r2SCAN meta-GGA predicts that tetragonal Fe₄PdPt₅ (P4/mmm, no. 123) has a volume of the unit cell of 141.5 Å³ and a number of formula units Z of 1.
r2SCAN+rVV10 predicts that Hf2InB2 (P-6m2) has a volume of the unit cell of 73.10 Å³ and a number of atoms in the cell of 5.
r2SCAN meta-GGA predicts that scheelite-type NaIO₄ has a volume of the unit cell of 332.4 Å³ and a number of atoms in the cell of 24.
DFT (PBE) predicts that orthorhombic LiGdSn₂ (Cmcm, no. 63) has a volume of the unit cell of 385.3 Å³ and a number of atoms in the cell of 16.
r2SCAN meta-GGA gives tetragonal LaPb (I4₁/amd, no. 141) a volume of the unit cell of 258.7 Å³ and a number of atoms in the cell of 8.
DFT (PBEsol) predicts that tetragonal Nb₃P₂ (P4/mbm, no. 127) has a volume of the unit cell (10 atoms) of 150.7 Å³.
EAM (force field) gives tetragonal Fe₂PtNi₅ (P4/mmm, no. 123) a volume of the unit cell of 90.42 Å³ and a number of formula units Z of 1.
DFT (PBEsol) predicts that Sc4O3 (I4/mmm) has a volume of the unit cell (Z = 2) of 175.5 Å³.
PET-OMat-S (machine-learned potential) gives B2 LuAu (Pm-3m, no. 221) a volume of the unit cell of 43.83 Å³, a number of atoms in the cell of 2 and a volume per atom of 21.92 Å³.
r2SCAN+U gives Fe4OF7 (Cmc21) a volume of the unit cell of 576.5 Å³ and a number of formula units Z of 4.
RPBE gives NbSiC2 (P-4m2) a volume of the unit cell (4 atoms) of 51.13 Å³.
PBE+D3(BJ) gives AsSbSe3 (Pnma) a volume of the unit cell (20 atoms) of 498.0 Å³.